Computed values

We ran DFT (PBEsol) on CdCsF6Li [P-31c] and found that its cell volume V is 324.1 Å³ and its number of formula units Z is 2.
When AsTaO4 [I41/a] is calculated with DFT (PBEsol), the cell volume V is 262.6 Å³, the number of atoms in the cell is 24 and the volume per atom is 10.94 Å³.
When D03 triiron silicide is calculated with OFR2, the cell volume V (16 atoms) is 170.2 Å³ and the volume per atom is 10.64 Å³.
We ran DFT (PBEsol) on Y3In2Al [P4/mmm] and found that its cell volume V (Z = 1) is 147.0 Å³.
We ran r²SCAN+U on H2NaO8P2V [C2/c] and found that its cell volume V (Z = 4) is 631.7 Å³.
When Ru3Ni2GeSi4 [Amm2] is calculated with DFT (r2SCAN), the cell volume V (Z = 2) is 243.4 Å³.
We ran MACE-MPA-0 (machine-learned potential) on PSe3Sr [P21/c] and found that its cell volume V is 560.1 Å³ and its number of atoms in the cell is 20.
When NbRe2C2 [R-3m] is calculated with DFT (r2SCAN), the cell volume V (hexagonal axes) is 172.5 Å³, the number of atoms in the cell is 15 and the volume per atom is 11.50 Å³.
When CaIn [Cmmm] is calculated with DFT (r2SCAN), the cell volume V is 225.8 Å³, the number of atoms in the cell is 8 and the volume per atom is 28.23 Å³.
When t-hafnium dioxide is calculated with DFT (PBE), the cell volume V is 68.02 Å³ and the number of atoms in the cell is 6.
We ran PET-OMat-S (machine-learned potential) on Fe2KSe2 [I4/mmm] and found that its cell volume V is 209.0 Å³, its number of atoms in the cell is 10 and its volume per atom is 20.90 Å³.
When Mn2FePd [P4/mmm] is calculated with DFT (PBEsol), the cell volume V (Z = 1) is 50.04 Å³ and the volume per atom is 12.51 Å³.
We ran DFT (r2SCAN) on Zr3Cr2N5 [C2/m] and found that its cell volume V (20 atoms) is 218.4 Å³ and its volume per atom is 10.92 Å³.
When LiP2S6Sb [R3] is calculated with DFT (r2SCAN), the cell volume V (hexagonal axes, Z = 3) is 695.4 Å³ and the volume per atom is 23.18 Å³.
We ran DFT (PBEsol) on LaSr [R-3m] and found that its cell volume V (hexagonal axes) is 246.3 Å³, its number of formula units Z is 3 and its volume per atom is 41.05 Å³.
We ran SOGGA on ScIn2YN4 [Pmm2] and found that its cell volume V (Z = 1) is 124.8 Å³.
We ran DFT (r2SCAN) on calcium acetylide-I and found that its cell volume V is 96.07 Å³ and its number of atoms in the cell is 6.
We ran DFT (r2SCAN) on Ga3Ge2IrY3 [P-62m] and found that its cell volume V is 176.4 Å³ and its number of atoms in the cell is 9.
We ran rVV10 on Se6Sn2Ta [C2/m] and found that its cell volume V is 482.8 Å³ and its number of formula units Z is 2.
When AsIn4PSb2 [Cm] is calculated with optB88-vdW, the cell volume V is 509.2 Å³ and the number of atoms in the cell is 16.
We ran PET-OMat-S (machine-learned potential) on Ni3Si2Zr [P6/mmm] and found that its cell volume V (Z = 1) is 78.72 Å³ and its volume per atom is 13.12 Å³.
We ran DFT (r2SCAN) on Al3As3InP [Pm] and found that its cell volume V is 187.7 Å³ and its number of atoms in the cell is 8.
We ran DFT (r2SCAN) on CO2Sn6 [P-31m] and found that its cell volume V is 182.2 Å³, its number of formula units Z is 1 and its volume per atom is 20.24 Å³.
When CrO5Ru [P21] is calculated with r²SCAN+rVV10, the cell volume V (Z = 4) is 293.4 Å³.